DFT results

A15 V3Pd, (100) surface plane, a half-occupied layer of V termination above V2Pd | DFT-r2SCAN | vertical relaxation of surface vanadium (negative towards the centre of the slab) -0.23 Å
Be2 Ge1 O7 Y2 (P-421m, No. 113), (100) surface plane, O termination above Y | DFT-r2SCAN | vertical relaxation of surface oxygen (negative towards the centre of the slab) 0.12 Å
lithium calcium silicide (LiCaSi2) (Pnma, No. 62), (102) surface plane, Ca termination above Ca and Li | DFT-r2SCAN | vertical relaxation of surface calcium (negative towards the centre of the slab) -0.31 Å
FeIn(BO3)2 (R-3), (01-12) surface, ending in half a plane of B2O2 over 2 O | r2SCAN+U | vertical relaxation of surface oxygen (negative towards the centre of the slab) -0.20 Å | vertical relaxation of surface boron (negative towards the centre of the slab) -0.58 Å
CaPdF4 (I4/mcm), (112) surface, ending in F over 2 F | DFT-r2SCAN | vertical relaxation of surface fluorine (negative towards the centre of the slab) -0.03 Å
tantalum vanadium boride (TaVB3) (Cmcm, No. 63), (131) surface plane, B termination above B and VB | DFT-r2SCAN | vertical relaxation of surface boron (negative towards the centre of the slab) -0.15 Å
Hg3CdS4 (I-42m), (001) surface, ending in half a plane of Hg over 2 S | r2SCAN+rVV10 | vertical relaxation of surface mercury (negative towards the centre of the slab) -1.20 Å
Heusler Cu2HfAl, (110) surface plane, Cu2HfAl termination above Cu2HfAl | DFT-r2SCAN | vertical relaxation of surface copper (negative towards the centre of the slab) -0.04 Å | vertical relaxation of surface hafnium (negative towards the centre of the slab) 0.02 Å | vertical relaxation of surface aluminum (negative towards the centre of the slab) -0.01 Å
rhombohedral boron carbide, (01-12) surface plane, B termination above 2 B | DFT-r2SCAN | vertical relaxation of surface boron (negative towards the centre of the slab) -0.11 Å
CdC10N2H8I2 (Cmmm), (021) surface, ending in 4 H over C4I | r2SCAN+rVV10 | vertical relaxation of surface hydrogen (negative towards the centre of the slab) -0.32 Å
Ba1 P4 Te2 (Pnma, No. 62), (001) surface plane, P termination above P and BaTe | r2SCAN+rVV10 | vertical relaxation of surface phosphorus (negative towards the centre of the slab) 0.06 Å
intermetallic NiPd3 (P4/mmm, No. 123), (100) surface plane, a half-occupied layer of NiPd termination above 2 Pd | DFT-r2SCAN | vertical relaxation of surface nickel (negative towards the centre of the slab) -0.26 Å | vertical relaxation of surface palladium (negative towards the centre of the slab) -0.13 Å